| compound | symmetry | functional | remark | result |
|---|---|---|---|---|
| YGaInN3 (yttrium gallium indium nitride) | Cm, monoclinic | LDA | - | unit cell volume 342.8 Å³; number of formula units Z 4; volume per atom 14.28 Å³ |
| BaAl2HfO6 | P4/mmm | PBEsol | - | unit-cell volume (Z = 1) 103.2 Å³ |
| Ir4Ge3 (iridium germanide) | Cmcm, orthorhombic | r2SCAN | - | unit cell volume (Z = 4) 445.5 Å³ |
| intermetallic ZrZn2 | P-62m, hexagonal | PBEsol | - | unit-cell volume (9 atoms) 147.9 Å³; volume per atom 16.44 Å³ |
| intermetallic MnPd2Cu | Fm-3m, cubic | MACE-MPA-0 (machine-learned potential) | - | cell volume V 229.6 Å³; number of formula units Z 4 |
| intermetallic Sr2Au2Bi | Cmmm, orthorhombic | MACE-MPA-0 (machine-learned potential) | - | conventional cell volume 292.7 Å³; number of atoms in the cell 10 |
| Mn4Fe2PbSi | P-4m2 | SevenNet-l3i5 (machine-learned potential) | doubtful: it relaxed to a cell whose proportions differ from the given one's by over 8% | cell volume V (8 atoms) 104.0 Å³ |
| Al2SiO4(OH)2 | Pnma | BLYP | - | conventional cell volume (Z = 4) 377.1 Å³; volume per atom 8.570 Å³ |